Simulation summary

rhombohedral MgTi₂B₂O₂ [R3̄m] by DFT-r2SCAN -> formation energy -2.08 eV atom⁻¹
cubic ordered Sc₀.₅Ga₀.₅N [Fd3̄m] by DFT-PBE (remark: doubtful: it includes the strain energy of another functional's geometry) -> formation energy -0.92 eV atom⁻¹
hexagonal Mn₂PtTe₃I₂ [P6₃/mmc] by r²SCAN+rVV10 -> formation energy -0.58 eV atom⁻¹
orthorhombic BAs [Fmm2] by DFT-r2SCAN (remark: doubtful: it includes the strain energy of another functional's geometry) -> formation energy 0.30 eV atom⁻¹
tetragonal SiF₄ [I4̄2m] by rev-vdW-DF2 -> formation energy -3.19 eV atom⁻¹
tetragonal BaZn₂Ge₂ [I4/mmm] by DFT-r2SCAN -> formation energy -0.45 eV atom⁻¹
cubic MgAuGa [F4̄3m] by DFT-r2SCAN -> formation energy -0.43 eV atom⁻¹
LaY2In [P4/mmm] by DFT-r2SCAN -> formation energy -0.33 eV atom⁻¹
CdCO3 [P-62c] by DFT-r2SCAN -> formation energy -1.45 eV atom⁻¹; vs observed: CdCO3 (otavite, R-3c): formation enthalpy -750.6 kJ/mol (298 K)
monoclinic ZnAlSbTe [Cm] by DFT-r2SCAN -> formation energy -0.39 eV atom⁻¹
tetragonal K₂HgO₂ [I4/mmm] by r²SCAN+rVV10 -> formation energy -1.23 eV atom⁻¹
hexagonal YGe₂Br₄F₃ [P6̄m2] by r²SCAN+rVV10 -> formation energy -1.74 eV atom⁻¹